With optB88-vdW, we obtain for hafnium trisulphide (HfS3) [P21/m] (uniaxially strained by +3% along [100]) a volume per atom of 21.1 Å³ per atom.
Calculations on Mg0.9Ta0.1O0.84N0.21 on top of GaN with r²SCAN (remark: a learned potential made the glass) yield a gate dielectric density of 3.829 g/cc and an insulator's high-frequency relative permittivity ε∞ of 3.405.